Simulation summary

According to r²SCAN, the (10-10) facet of Nb₂Fe₃Co (P6₃/mmc, no. 194) (remark: on (10−10), O next to Nb, H to Fe and Nb) has a r²SCAN barrier height ΔE‡ for dissociating adsorbed H₂O of 0.33 eV and a r2SCAN transition-state energy for H₂O dissociation of -0.51 eV.